Simulation summary

Calculations on monoclinic Sc$_5$TiGa$_6$ [C2/m] with r²SCAN yield a largest spin moment within a sphere of 1.02 μB. Calculations on tetragonal Rb$_2$MgSnTe$_4$ [I$\bar{4}$2m] with r²SCAN yield a density of 4.609 g/cm³, a mean distance to the nearest neighbour of 3.016 Å, a lattice constant a of 8.970 Å, a lattice constant c of 7.382 Å and a mean distance from Rb to its 10 nearest neighbours of 3.791 Å. With DD-RSH-CAM, we obtain for the Sn vacancy (V$_\text{Sn}$) in orthorhombic Sr$_2$Sn [Pnma] (remark: further charges may be stable) a transition level above valence band (+2/+1) of 0.38 eV and a transition level below conduction band (+2/+1) of 0.17 eV. With r²SCAN, we obtain for Ba4Lu6O13 [Iba2] a mean Bader basin volume (Ba) of 24.2 Å³, a mean Bader basin volume (Lu) of 12.9 Å³ and a mean Bader basin volume (O) of 15.9 Å³. With r2SCAN+rVV10, we obtain for Ca4SbAsN [Cmcm] an energy of formation of -1.22 eV per atom. Calculations on Sn on the In site (Sn$_\text{In}$) in orthorhombic CuInZrSe$_3$ [Cmcm] with HSE06 yield a transition level above valence band (+1/0) of 0.79 eV and a transition level below conduction band (+1/0) of 0.00 eV. Calculations on tetragonal BaAuF$_4$ [I4/mcm] with r²SCAN yield an electron mass (in the ab plane) of 25 m_e. Calculations on cubic V$_6$GaSn [Pm$\bar{3}$] with r²SCAN yield an absorption of a small sphere in water (400 to 700 nm) of 11 μm²/μm³ and an absorption of a small sphere in water (700 to 1350 nm) of 4.1 μm²/μm³.